* double perovskite MgLa2GeO6, under biaxial strain of -3% in the (0001) plane: MACE-MPA-0 (machine-learned potential) atomic volume 11.6 Å3/atom
* CBr2Se4 [Pna21], +1.5% strain along [010], no Poisson relaxation: rVV10 (remark: doubtful: it relaxed to a cell whose proportions differ from the given one's by over 8%) theoretical direct gap E_g,dir 1.183 eV
* SrPd3AgIn [P-6m2]: DFT (r2SCAN) density ρ 8.52 g cm⁻³
* HfSn–diamond (111) interface: r²SCAN with HSE06 band edges (remark: this method failed its lab check) n-type Schottky barrier height 3.83 eV, p-type Schottky barrier height 1.47 eV
* Ba2WRe2O12 [C2/c]: DFT (PBEsol) E_form -2.27 eV/atom
* InAlN2 [Pna21]: DFT (r2SCAN) fixed-lattice dE_VBM/dT at 300 K 0.21 meV/K, ZPR_v at fixed lattice constants 133 meV, VB edge energy shift ΔE_v at 300 K excluding lattice expansion 167 meV
* Sc2GaGe2 [Immm]: DFT (r2SCAN) bulk modulus B 91 GPa
* TiV2C3 [C2/m]: DFT (r2SCAN) shortest V–C bond length 2.08 angstrom, shortest Ti–C bond length 2.12 angstrom